DFT results

crystal; symmetry; method; result
CsBaPaO₄; I4mm; r²SCAN; "EFG Vzz (Cs) -3.38 ×10²¹ V/m²; cesium electric field gradient (EFG) asymmetry parameter 0.00; modulus of the cesium nuclear quadrupole coupling e²Qq/h 0.280 MHz; highest nuclear quadrupole resonance frequency of cesium 0.060 MHz; EFG Vzz (Ba) -7.39 ×10²¹ V/m²; barium electric field gradient (EFG) asymmetry parameter 0.00"
Ca₄MgPt; F4̄3m; r²SCAN; "EFG Vzz (Mg) -0.67 ×10²¹ V/m²; magnesium electric field gradient (EFG) asymmetry parameter 0.00; modulus of the magnesium nuclear quadrupole coupling e²Qq/h 3.24 MHz; highest nuclear quadrupole resonance frequency of magnesium 0.972 MHz"
YZn; Pnma; r²SCAN; "EFG Vzz (Y) -2.20 ×10²¹ V/m²; yttrium electric field gradient (EFG) asymmetry parameter 0.95; EFG Vzz (Zn) 5.70 ×10²¹ V/m²; zinc electric field gradient (EFG) asymmetry parameter 0.09; modulus of the zinc nuclear quadrupole coupling e²Qq/h 16.8 MHz; highest nuclear quadrupole resonance frequency of zinc 5.04 MHz"
InIr₄Se₈; F4̄3m; r²SCAN; EFG Vzz (In) 0.00 ×10²¹ V/m²
SrNi₅In; R3̄m; r²SCAN; "EFG Vzz (In) -0.70 ×10²¹ V/m²; indium electric field gradient (EFG) asymmetry parameter 0.00; modulus of the indium nuclear quadrupole coupling e²Qq/h 13.1 MHz; highest nuclear quadrupole resonance frequency of indium 2.18 MHz"
C₁₆H₁₃IOSe; P1̄; r2SCAN+rVV10; "EFG Vzz (O) 17.1 ×10²¹ V/m²; oxygen electric field gradient (EFG) asymmetry parameter 0.88; modulus of the oxygen nuclear quadrupole coupling e²Qq/h 10.6 MHz; highest nuclear quadrupole resonance frequency of oxygen 2.86 MHz; EFG Vzz (Se) -59.9 ×10²¹ V/m²; selenium electric field gradient (EFG) asymmetry parameter 0.53"
Zn₄(C₂O₄)(PO₄)₂·2H₂O; P2₁/c; r2SCAN+rVV10; "EFG Vzz (C) 3.83 ×10²¹ V/m²; carbon electric field gradient (EFG) asymmetry parameter 0.36; EFG Vzz (P) -1.16 ×10²¹ V/m²; phosphorus electric field gradient (EFG) asymmetry parameter 1"
SrAgF₄; I4₁/a; r²SCAN; "EFG Vzz (Ag) -9.22 ×10²¹ V/m²; silver electric field gradient (EFG) asymmetry parameter 0.00; EFG Vzz (Sr) 0.23 ×10²¹ V/m²; strontium electric field gradient (EFG) asymmetry parameter 0.00; modulus of the strontium nuclear quadrupole coupling e²Qq/h 1.73 MHz; highest nuclear quadrupole resonance frequency of strontium 0.288 MHz"